Computed values

Task: estimate the r²SCAN+SOC result for AsBaFZn in P4/nmm, #129 (remark: The undoped crystal's own electrons and holes change the coefficient by 10 μV/K or more up to 10¹⁸ per cm³ at 600 K and up to 10¹⁹ at 900 K, and the second set's often at heavier doping and lower temperature too. Those values, of which some even have their sign reversed, hang on the gap, and on giving electrons and holes the same relaxation time. r2SCAN usually makes a gap too narrow. HSE06 gives these bands a gap of 0.91 eV).
Answer: undoped Seebeck coefficient (300 K) -381 μV/K, undoped Seebeck coefficient (600 K) -219 μV/K and undoped Seebeck coefficient (900 K) -147 μV/K

Q: What does r²SCAN+SOC give for CdO (cadmium monoxide) in P6$_3$mc, #186 (remark: The undoped crystal's own electrons and holes change the coefficient by 10 μV/K or more up to 10¹⁹ per cm³ at 300 K, up to 10²⁰ at 600 K and up to 10²⁰ at 900 K, and the second set's often at heavier doping and lower temperature too. Those values, of which some even have their sign reversed, hang on the gap, and on giving electrons and holes the same relaxation time. r2SCAN usually makes a gap too narrow)?
A: The undoped Seebeck coefficient (300 K) is -137 μV/K, the undoped Seebeck coefficient (600 K) is -104 μV/K and the undoped Seebeck coefficient (900 K) is -94 μV/K.

Task: estimate the HSE06+SOC result for stannite-type Cu2HgSnTe4.
Answer: undoped Seebeck coefficient (300 K) -128 μV/K, undoped Seebeck coefficient (600 K) -110 μV/K and undoped Seebeck coefficient (900 K) -88 μV/K

Q: What does r²SCAN+SOC give for BiLuO$_4$ in P2$_1$/c, #14 (remark: The undoped crystal's own electrons and holes change the coefficient by 10 μV/K or more up to 10¹⁹ per cm³ at 900 K, and the second set's often at heavier doping and lower temperature too. Those values, of which some even have their sign reversed, hang on the gap, and on giving electrons and holes the same relaxation time. r2SCAN usually makes a gap too narrow. HSE06 gives these bands a gap of 2.15 eV; The holes are so heavy that they may hop rather than move in bands, which the calculation assumes)?
A: The undoped Seebeck coefficient (900 K) is -580 μV/K.

Task: estimate the r²SCAN+SOC result for Bi$_4$CaO$_9$ in P2/c, #13 (remark: The undoped crystal's own electrons and holes change the coefficient by 10 μV/K or more up to 10¹⁸ per cm³ at 900 K, and the second set's often at heavier doping and lower temperature too. Those values hang on the gap, and on giving electrons and holes the same relaxation time. r2SCAN usually makes a gap too narrow. HSE06 gives these bands a gap of 2.13 eV).
Answer: undoped Seebeck coefficient (900 K) -271 μV/K

Q: What does HSE06+SOC give for CuSSrTe$_2$Y in Cmcm, #63?
A: The undoped Seebeck coefficient (600 K) is -48 μV/K and the undoped Seebeck coefficient (900 K) is -42 μV/K.

Q: What does r²SCAN+SOC give for CuGe$_4$Zr$_2$ in Cmcm, #63 (remark: The undoped crystal's own electrons and holes change the coefficient by 10 μV/K or more up to 10²¹ per cm³ at 300 K, up to 10²¹ at 600 K and up to 10²¹ at 900 K, and the second set's often at heavier doping and lower temperature too. Those values hang on the overlap, and on giving electrons and holes the same relaxation time)?
A: The undoped Seebeck coefficient (300 K) is 6 μV/K.

Task: estimate the HSE06+SOC result for Bi$_2$CaSrZn in Cmc2$_1$, #36.
Answer: undoped Seebeck coefficient (a, 300 K) -55 μV/K, undoped Seebeck coefficient (a, 600 K) -77 μV/K, undoped Seebeck coefficient (a, 900 K) -87 μV/K, undoped Seebeck coefficient (b, 300 K) 27 μV/K, undoped Seebeck coefficient (b, 600 K) 52 μV/K and undoped Seebeck coefficient (b, 900 K) 70 μV/K

Task: estimate the HSE06+SOC result for SSe$_3$Sn$_2$ in P$\bar{1}$, #2.
Answer: undoped Seebeck coefficient (600 K) -503 μV/K and undoped Seebeck coefficient (900 K) -394 μV/K

Q: What does r²SCAN+SOC give for Ge$_4$Ni$_4$Zr$_3$ in Immm, #71 (remark: The undoped crystal's own electrons and holes change the coefficient by 10 μV/K or more up to 10²⁰ per cm³ at 300 K, up to 10²¹ at 600 K and up to 10²¹ at 900 K, and the second set's often at heavier doping and lower temperature too. Those values hang on the overlap, and on giving electrons and holes the same relaxation time. HSE06 gives these bands no gap)?
A: The undoped Seebeck coefficient (c, 300 K) is -79 μV/K, the undoped Seebeck coefficient (c, 600 K) is -84 μV/K and the undoped Seebeck coefficient (c, 900 K) is -74 μV/K.

Task: estimate the r²SCAN+SOC result for B2 OsTi in Pm$\bar{3}$m, #221 (remark: The undoped crystal's own electrons and holes change the coefficient by 10 μV/K or more up to 10²¹ per cm³ at 300 K, up to 10²¹ at 600 K and up to 10²¹ at 900 K, and the second set's often at heavier doping and lower temperature too. Those values hang on the overlap, and on giving electrons and holes the same relaxation time. HSE06 gives these bands no gap).
Answer: undoped Seebeck coefficient (300 K) 3 μV/K, undoped Seebeck coefficient (600 K) 6 μV/K and undoped Seebeck coefficient (900 K) 9 μV/K

Q: What does r²SCAN+SOC give for Cu2C3S3 in P-1 (remark: The undoped crystal's own electrons and holes change the coefficient by 10 μV/K or more up to 10²¹ per cm³ at 300 K, up to 10²¹ at 600 K and up to 10²¹ at 900 K, and the second set's often at heavier doping and lower temperature too. Those values, of which some even have their sign reversed, hang on the overlap, and on giving electrons and holes the same relaxation time. r2SCAN can close a real gap. HSE06 gives these bands no gap)?
A: The undoped Seebeck coefficient (third, 300 K) is 36 μV/K, the undoped Seebeck coefficient (third, 600 K) is 67 μV/K and the undoped Seebeck coefficient (third, 900 K) is 90 μV/K.

Q: What does HSE06+SOC give for Janus SSeSn?
A: The undoped Seebeck coefficient (900 K) is -513 μV/K.

Q: What does r²SCAN+SOC give for Cu$_3$Sb$_4$Y$_3$ in I$\bar{4}$3d, #220 (remark: The undoped crystal's own electrons and holes change the coefficient by 10 μV/K or more up to 10¹⁹ per cm³ at 600 K and up to 10²⁰ at 900 K, and the second set's often at heavier doping and lower temperature too. Those values, of which some even have their sign reversed, hang on the gap, and on giving electrons and holes the same relaxation time. r2SCAN usually makes a gap too narrow. HSE06 gives these bands a gap of 0.51 eV)?
A: The undoped Seebeck coefficient (300 K) is -282 μV/K, the undoped Seebeck coefficient (600 K) is -152 μV/K and the undoped Seebeck coefficient (900 K) is -95 μV/K.

Q: What does r²SCAN+SOC give for Au$_2$BaP$_4$ in Fddd, #70 (remark: The undoped crystal's own electrons and holes change the coefficient by 10 μV/K or more up to 10¹⁸ per cm³ at 600 K and up to 10¹⁹ at 900 K, and the second set's often at heavier doping and lower temperature too. Those values hang on the gap, and on giving electrons and holes the same relaxation time. r2SCAN usually makes a gap too narrow. HSE06 gives these bands a gap of 0.74 eV)?
A: The undoped Seebeck coefficient (c, 300 K) is -1045 μV/K, the undoped Seebeck coefficient (c, 600 K) is -628 μV/K and the undoped Seebeck coefficient (c, 900 K) is -472 μV/K.

Q: What does HSE06+SOC give for GeSeSn$_4$Te$_4$ in R3m, #160?
A: The undoped Seebeck coefficient (600 K) is -58 μV/K and the undoped Seebeck coefficient (900 K) is -43 μV/K.

Q: What does r²SCAN+SOC give for AsS$_3$Sb in Pnma, #62?
A: The undoped Seebeck coefficient (a, 900 K) is -127 μV/K and the undoped Seebeck coefficient (b, 900 K) is -626 μV/K.

Task: estimate the HSE06+SOC result for Sc$_2$S$_3$ (discandium trisulfide) in C2/m, #12.
Answer: undoped Seebeck coefficient (best conducting, 900 K) -396 μV/K, undoped Seebeck coefficient (second, 900 K) -336 μV/K and undoped Seebeck coefficient (third, 900 K) -161 μV/K

Q: What does HSE06+SOC give for BiSbTe$_3$ in P2/m, #10?
A: The undoped Seebeck coefficient (third, 300 K) is 295 μV/K, the undoped Seebeck coefficient (third, 600 K) is 246 μV/K and the undoped Seebeck coefficient (third, 900 K) is 206 μV/K.

Task: estimate the HSE06+SOC result for Ag$_2$GeIn$_2$Se$_6$ in Cc, #9.
Answer: undoped Seebeck coefficient (900 K) -630 μV/K

Task: estimate the r²SCAN+SOC result for Ag$_2$GeS$_3$SeSr in P1, #1 (remark: The undoped crystal's own electrons and holes change the coefficient by 10 μV/K or more up to 10¹⁸ per cm³ at 900 K, and the second set's often at heavier doping and lower temperature too. Those values hang on the gap, and on giving electrons and holes the same relaxation time. r2SCAN usually makes a gap too narrow. HSE06 gives these bands a gap of 1.25 eV).
Answer: undoped Seebeck coefficient (best conducting, 600 K) -165 μV/K, undoped Seebeck coefficient (best conducting, 900 K) -92 μV/K, undoped Seebeck coefficient (second, 600 K) -62 μV/K, undoped Seebeck coefficient (second, 900 K) -12 μV/K, undoped Seebeck coefficient (third, 600 K) -259 μV/K and undoped Seebeck coefficient (third, 900 K) -197 μV/K

Q: What does r²SCAN+SOC give for triclinic Bi$_2$Rh (remark: The undoped crystal's own electrons and holes change the coefficient by 10 μV/K or more up to 10²¹ per cm³ at 300 K, up to 10²¹ at 600 K and up to 10²¹ at 900 K, and the second set's often at heavier doping and lower temperature too. Those values hang on the overlap, and on giving electrons and holes the same relaxation time. HSE06 gives these bands no gap)?
A: The undoped Seebeck coefficient (300 K) is 4 μV/K, the undoped Seebeck coefficient (600 K) is 4 μV/K and the undoped Seebeck coefficient (900 K) is 4 μV/K.

Task: estimate the HSE06+SOC result for AgSSrTe$_2$Y in Cmcm, #63.
Answer: undoped Seebeck coefficient (a, 900 K) -20 μV/K, undoped Seebeck coefficient (b, 900 K) 194 μV/K and undoped Seebeck coefficient (c, 900 K) -611 μV/K

Task: estimate the r²SCAN+SOC result for BaFPt in R$\bar{3}$m, #166 (remark: The undoped crystal's own electrons and holes change the coefficient by 10 μV/K or more up to 10¹⁹ per cm³ at 600 K and up to 10²⁰ at 900 K, and the second set's often at heavier doping and lower temperature too. Those values, of which some even have their sign reversed, hang on the gap, and on giving electrons and holes the same relaxation time. r2SCAN usually makes a gap too narrow. HSE06 gives these bands a gap of 0.75 eV).
Answer: undoped Seebeck coefficient (a, 300 K) -541 μV/K, undoped Seebeck coefficient (a, 600 K) -257 μV/K, undoped Seebeck coefficient (a, 900 K) -183 μV/K, undoped Seebeck coefficient (c, 300 K) -820 μV/K, undoped Seebeck coefficient (c, 600 K) -423 μV/K and undoped Seebeck coefficient (c, 900 K) -295 μV/K